Calculations on orthorhombic CaGe2S4 (Pnma, No. 62) with HSE06 yield a computed VBM–CBM gap of 2.21 eV.
Calculations on pyrochlore Bi2Sn2O7 (Fd-3m) (-2% uniaxial strain along [110]) with PBEsol yield a computed VBM–CBM gap of 2.62 eV. Experimentally, unstrained Bi2Sn2O7 (phase not stated) has an optical gap of 2.79 eV (powder, direct-transition Tauc plot, UV-vis diffuse reflectance).
With DD-RSH-CAM, we obtain for orthorhombic ordered ScOCl0.5Br0.5 (Pmm2, No. 25) a computed VBM–CBM gap of 6.59 eV.
Calculations on SrIn2As2O7 (R32) with HSE06 yield a computed VBM–CBM gap of 4.29 eV.
Calculations on tetragonal CaAuMnSi2 (I-4m2, No. 119) with PBEsol yield a computed VBM–CBM gap of 0.00 eV.
With HSE06, we obtain for monoclinic AlBNP (C2/m, No. 12) a computed VBM–CBM gap of 2.12 eV.
Calculations on triclinic CdAlBr4 (P-1, No. 2) with HSE06 yield a computed VBM–CBM gap of 3.50 eV.
Calculations on HfZrAg (I4mm) with r2SCAN yield a computed VBM–CBM gap of 0.00 eV.
With HSE06, we obtain for triclinic K3As4OBr2Cl4F7 (P1, No. 1) a computed VBM–CBM gap of 4.94 eV.
With r2SCAN+D3(BJ)-ATM, we obtain for CaAg3Si2 (Cmmm) (on the lattice of CaAg3Ga2) a computed VBM–CBM gap of 0.00 eV.
With HSE03, we obtain for orthorhombic MnFe2Ge3 (Cmmm, No. 65) a computed VBM–CBM gap of 0.00 eV.
With r2SCAN, we obtain for trigonal KInZrF6 (P-31c, No. 163) a computed VBM–CBM gap of 3.59 eV.